Simulation summary

crystal & space group & functional & result & expt. \\
\hline
KMnF3 & Imma & r2SCAN+U & energy above hull 0.0 meV/atom; density 3.42 g/cm³ & KMnF3 (perovskite, Pm-3m): density 3.42 g/cm³ \\
trigonal SnGe$_{2}$Br$_{6}$ & P$\bar{3}$m1 & r2SCAN+rVV10 & energy above hull 38 meV/atom; cohesive energy 2.89 eV/atom; density 4.47 g/cm³; formation energy with spin-orbit coupling -0.608 eV/atom & - \\
rhombohedral K$_{4}$CaF$_{6}$ & R$\bar{3}$c & r²SCAN & energy above hull 29 meV/atom; cohesive energy 4.24 eV/atom; density 2.62 g/cm³ & - \\
rhombohedral Cs$_{2}$TlSc$_{3}$F$_{12}$ & R$\bar{3}$m & r²SCAN & energy above hull 13 meV/atom; cohesive energy 5.20 eV/atom; density 4.11 g/cm³; formation energy with spin-orbit coupling -3.744 eV/atom & - \\
cubic Cs$_{2}$SrZnCl$_{6}$ & Fm$\bar{3}$m & r2SCAN+rVV10 & energy above hull 44 meV/atom; cohesive energy 3.57 eV/atom; density 3.58 g/cm³ & - \\
tetragonal Cs$_{3}$WF$_{7}$ & P4/mbm & r2SCAN+U & energy above hull 4 meV/atom; density 5.12 g/cm³ & - \\
monoclinic Li$_{3}$InRh$_{2}$O$_{6}$ & C2/m & r²SCAN & energy above hull 5 meV/atom; cohesive energy 4.52 eV/atom; density 6.11 g/cm³ & - \\
AgInS2 & R-3m & r²SCAN & energy above hull 43 meV/atom; cohesive energy 3.33 eV/atom; density 4.96 g/cm³ & AgInS2 (chalcopyrite, I-42d): density 5 g/cm³ (low-temperature form) \\
Na3HgF7 & Cm & r²SCAN & energy above hull 42 meV/atom; cohesive energy 2.97 eV/atom; density 4.35 g/cm³; formation energy with spin-orbit coupling -2.085 eV/atom & - \\
C26H20N6O12 & P-1 & r2SCAN+rVV10 & energy above hull 422 meV/atom; cohesive energy 5.03 eV/atom; density 1.65 g/cm³ & - \\
trigonal Rb$_{3}$Ca$_{2}$PbBr$_{9}$ & P$\bar{3}$m1 & r2SCAN+rVV10 & energy above hull 63 meV/atom; cohesive energy 3.46 eV/atom; density 3.74 g/cm³; formation energy with spin-orbit coupling -1.882 eV/atom & - \\
monoclinic NaNiAl$_{3}$Cl$_{12}$ & P2$_{1}$/c & r2SCAN+U+rVV10 & energy above hull 26 meV/atom; density 2.17 g/cm³ & - \\
elemental silicon (Si) & - & r²SCAN & energy above hull 0.0 meV/atom; cohesive energy 4.67 eV/atom; density 2.31 g/cm³ & cohesive energy 439 kJ/mol, or 4.55 eV per atom (enthalpy of atomization), density 2.33 g/cm³ (cubic, 298 K) \\
NaMnICl2 & P21/m & r2SCAN+U+rVV10 & energy above hull 97 meV/atom; density 2.85 g/cm³; formation energy with spin-orbit coupling -1.480 eV/atom & - \\
orthorhombic CsH$_{2}$SI & Pmma & r2SCAN+rVV10 & energy above hull 40 meV/atom; cohesive energy 2.78 eV/atom; density 2.98 g/cm³; formation energy with spin-orbit coupling -0.781 eV/atom & - \\
triclinic C$_{24}$H$_{26}$O$_{6}$S$_{2}$ & P$\bar{1}$ & r2SCAN+rVV10 & energy above hull 170 meV/atom; cohesive energy 4.88 eV/atom; density 1.43 g/cm³ & - \\